According to r²SCAN, Y₂SCl₄ (C2/c) has an electron mass (at 16° from [101]) of 0.78 m_e, an electron mass (along b) of 3.2 m_e and an electron mass (at 26° from [10−1]) of 5.3 m_e.
At the r²SCAN+rVV10 level, Se2O5 (P21/c) shows an electron mass (at 2° from c) of 0.68 m_e, an electron mass (along b) of 1.1 m_e and an electron mass (at 2° from the normal to the bc plane) of 6.8 m_e.
According to r²SCAN+rVV10, the magnesium mercury tin phosphide MgHgSn₂P₄ (I4̄) has an electron mass (in the ab plane) of 0.098 m_e and an electron mass (along c) of 0.12 m_e.
According to r²SCAN, MnInCrS4 (Imma) has an electron mass (along a) of 0.84 m_e, an electron mass (along b) of 1.0 m_e and an electron mass (along c) of 1.4 m_e.
According to r²SCAN+rVV10, C₁₁H₁₉NO₆ (P1̄) has an electron mass (at 18° from c) of 23 m_e and an electron mass (at 22° from the normal to the ac plane) of 30 m_e.
At the r²SCAN level, Fr2NiH4 (P42/mnm) shows an electron mass (in the ab plane) of 3.0 m_e and an electron mass (along c) of 0.88 m_e.
At the r²SCAN level, BaSn₂IF₅ (Pmma) shows an electron mass (along a) of 0.33 m_e, an electron mass (along b) of 0.53 m_e and an electron mass (along c) of 1.1 m_e.
According to r²SCAN+U+rVV10, the cesium potassium chromium chloride Cs₄KCr₃Cl₁₂ (I4/mmm) has an electron mass (in the ab plane) of 1.3 m_e and an electron mass (along c) of 0.44 m_e.
At the r²SCAN+rVV10 level, the barium silver zirconium sulfide BaAg₂ZrS₄ (I222) shows an electron mass (along a) of 0.55 m_e, an electron mass (along c) of 0.79 m_e and an electron mass (along b) of 1.4 m_e.
At the r²SCAN level, the rubidium lithium barium fluoride RbLiBaF₄ (Cmcm) shows an electron mass (along c) of 0.52 m_e, an electron mass (along a) of 0.54 m_e and an electron mass (along b) of 0.76 m_e.
At the r²SCAN level, Na2ThNpN4 (P2/m) shows an electron mass (along b) of 0.84 m_e, an electron mass (at 4° from c) of 1.4 m_e and an electron mass (at 4° from the normal to the bc plane) of 8.9 m_e.
At the r²SCAN+rVV10 level, BaZrH₂Cl₈ (P1̄) shows an electron mass (at 11° from c) of 1.3 m_e and an electron mass (at 11° from a) of 1.9 m_e.
At the r²SCAN+rVV10 level, C₇H₉N₃O₂ (P1̄) shows an electron mass (at 13° from the normal to the ab plane) of 1.6 m_e, an electron mass (at 6° from [1−10]) of 3.1 m_e and an electron mass (at 14° from [110]) of 16 m_e.
According to r²SCAN+U+rVV10, the thallium strontium vanadium chloride Tl₂SrVCl₆ (R3̄) has an electron mass (in the ab plane) of 0.89 m_e and an electron mass (along c) of 0.61 m_e.
According to r²SCAN, gamma-BiB₃O₆ has an electron mass (along b) of 2.2 m_e, an electron mass (along [101]) of 2.5 m_e and an electron mass (at 28° from [10−1]) of 5.5 m_e.
At the r²SCAN+U level, the strontium chromium zirconium oxide Sr₂CrZrO₆ (I4/m) shows an electron mass (in the ab plane) of 0.51 m_e.
At the r²SCAN+rVV10 level, KUI₂Br₈ (P1̄) shows an electron mass (at 20° from the normal to the ac plane) of 1.4 m_e and an electron mass (at 17° from a) of 27 m_e.
According to r²SCAN, Hf₂ON₂ (P1) has an electron mass (at 6° from the normal to the bc plane) of 0.62 m_e, an electron mass (at 16° from [01−1]) of 0.64 m_e and an electron mass (at 14° from [011]) of 0.78 m_e.
At the r²SCAN+rVV10 level, InAsSe₃S (P1) shows an electron mass (at 14° from the normal to the ab plane) of 0.62 m_e, an electron mass (at 10° from [110]) of 0.78 m_e and an electron mass (at 11° from [1−10]) of 0.82 m_e.
According to r²SCAN, PmSnSbO6 (P-31c) has an electron mass (in the ab plane) of 0.38 m_e and an electron mass (along c) of 0.47 m_e.
At the r²SCAN+rVV10 level, Tl₂ThI₂Br₄ (C2/m) shows an electron mass (at 19° from c) of 1.1 m_e, an electron mass (at 19° from the normal to the bc plane) of 1.9 m_e and an electron mass (along b) of 3.9 m_e.
According to r²SCAN+rVV10, the rubidium silver barium bromide RbAgBaBr₄ (P2₁/m) has an electron mass (at 4° from c) of 0.37 m_e, an electron mass (along b) of 0.39 m_e and an electron mass (at 4° from the normal to the bc plane) of 0.46 m_e.
At the r²SCAN+rVV10 level, the cesium lanthanum uranium selenide Cs₄La₃USe₈ (R3̄m) shows an electron mass (in the ab plane) of 0.57 m_e and an electron mass (along c) of 0.64 m_e.
According to r²SCAN+rVV10, C₉H₈ClNO₃ (P1̄) has an electron mass (at 2° from [110]) of 3.0 m_e, an electron mass (at 4° from the normal to the ab plane) of 7.5 m_e and an electron mass (at 4° from [1−10]) of 16 m_e.
According to r²SCAN+rVV10, RuS₃Cl₈ (P1̄) has an electron mass (at 15° from [111]) of 1.4 m_e, an electron mass (at 12° from [1−10]) of 5.5 m_e and an electron mass (at 14° from [11−1]) of 11 m_e.
At the r²SCAN+U+rVV10 level, the cesium cadmium vanadium bromide CsCdVBr₆ (C2) shows an electron mass (along b) of 12 m_e and an electron mass (at 12° from the normal to the bc plane) of 20 m_e.
According to r²SCAN+rVV10, SrCaMgSbAs (Cmc2₁) has an electron mass (along a) of 0.16 m_e, an electron mass (along c) of 0.76 m_e and an electron mass (along b) of 0.90 m_e.
According to r²SCAN+rVV10, Rb2K2HgSb2 (R-3m) has an electron mass (in the ab plane) of 0.33 m_e and an electron mass (along c) of 0.20 m_e.
According to r²SCAN, the Rb-Ga compound Rb₂Ga₃ (I4/mmm) has an electron mass (in the ab plane) of 0.23 m_e and an electron mass (along c) of 0.34 m_e.
According to r²SCAN, the barium copper hydride BaCuH₃ (Cmc2₁) has an electron mass (along b) of 0.89 m_e, an electron mass (along c) of 1.3 m_e and an electron mass (along a) of 1.7 m_e.
According to r²SCAN+U+rVV10, the potassium manganese indium bromide K₃MnIn₃Br₈ (R3̄m) has an electron mass (in the ab plane) of 0.48 m_e and an electron mass (along c) of 2.4 m_e.
According to r²SCAN+rVV10, the gallium selenide GaSe₂ (P1) has an electron mass (at 23° from [1−11]) of 0.57 m_e, an electron mass (at 21° from [110]) of 0.74 m_e and an electron mass (at 13° from [10−1]) of 1.5 m_e.